We ran r2SCAN on Sr3Au3Sn8 (C2/m) and found that its mean Bader basin volume (Sr) is 20.2 Å³, its mean Bader basin volume (Au) is 28.6 Å³ and its mean Bader basin volume (Sn) is 28.6 Å³.